Calculated properties

Formula & Symmetry & Case & Functional & Remark & Result \\
\hline
Ag2MgC2O6 & R-3 & on the lattice of Na2MgC2O6 & DFT-r2SCAN & - & ⟨d$_{NN}$⟩ 1.545 angstrom; average Ag-site bond length (6 nearest neighbors) 2.482 angstrom \\
ZnCdS2 & P4/nmm & 2 + 2 superlattice & DFT-PBEsol & - & electronic DOS in a window of about ±0.4 eV centered on the Fermi energy 0.284 states/eV per atom \\
Cm(OH)$_{2}$Br & P2$_{1}$/m & - & DFT-r2SCAN & - & energy above the hull (EAH) 0.0 meV/atom; E$_{coh}$ per atom 4.67 eV per atom; calculated density 7.49 g/cm^3; total magnetic moment 0.00 μB per formula unit; formation energy per atom including spin-orbit coupling -2.075 eV per atom \\
MgCuAl & Imma & - & GAM & - & electronic DOS in a window of about ±0.4 eV centered on the Fermi energy 0.266 states/eV per atom \\
Sr$_{5}$ZnGa$_{6}$S$_{15}$ & Ama2 & - & DFT-r2SCAN & - & electron effective mass m$_{e}$* along the a direction 0.25 mₑ; electron effective mass along the c axis 0.42 mₑ; electron effective mass m$_{e}$* along the b direction 0.75 mₑ \\
HfSi on amorphous HfSiO4 & - & - & r2SCAN with HSE06 band edges & a learned potential made the glass; doubtful & p-SBH 4.781 eV \\
CaAg4Al4 & I4/m & - & DFT-r2SCAN & - & width of the energy range where the principal components of Re ε differ in sign 0.00 eV; average interband contribution to Im(ε) in the 800–2500 nm range 31 \\
Tm$_{6}$Ni$_{2}$Sn & Immm & - & DFT-r2SCAN & - & real part of the relative permittivity at 633 nm -2.1; imaginary part of the dielectric constant at a wavelength of 633 nm 19 \\
Y$_{3}$Ir$_{2}$Zn$_{9}$ & Immm & - & DFT-r2SCAN & - & real part of the relative permittivity at 633 nm -9.7; imaginary part of the dielectric constant at a wavelength of 633 nm 16 \\
PdPtZnTe$_{6}$ & P312 & - & MACE-MPA-0 (machine-learned potential) & without LO-TO splitting & highest Γ-point phonon frequency 155 1/cm \\
BiScSe$_{2}$ & R-3m & - & r2SCAN+rVV10 & - & Sc quadrupolar coupling magnitude 5.41 MHz; max. NQR freq. (Sc) 1.16 MHz; electric field gradient V$_{zz}$ at Se 13.9 ×10²¹ V/m²; quadrupole asymmetry parameter for selenium 0.00 \\
La$_{2}$CuSb$_{4}$ & P-4m2 & - & DFT-r2SCAN & - & T$_{c}$ assuming an effective Coulomb repulsion μ* of 0.10 0.36 K; T$_{c}$ assuming an effective Coulomb repulsion μ* of 0.16 0.00 K \\